{"formula": "B2 TmTl(100)/sulvanite-type Cu3VSe4(100) stack", "xc": "r2SCAN+rVV10 with HSE06 band edges", "remark": "this method failed a lab check: a barrier's change between two metals on one substrate; 4f levels left out", "ΦBn [eV]": 0.54, "ΦBp [eV]": 1.15}
{"formula": "P-6m2 TaN(10-11) on P2/c YTaO4(010)", "xc": "r2SCAN+rVV10 with HSE06 band edges", "remark": "this method failed a lab check: a barrier's change between two metals on one substrate", "ΦBn [eV]": 0.35, "ΦBp [eV]": 5.28}
{"formula": "W(110) on top of LaScO3(100)", "xc": "r2SCAN+rVV10 with HSE06 band edges", "ΦBn [eV]": 1.58}
{"formula": "Zr2Cu/3C-SiC(100)", "xc": "r2SCAN with HSE06 band edges", "remark": "this method failed its lab check", "ΦBn [eV]": 0.13, "ΦBp [eV]": 2.09}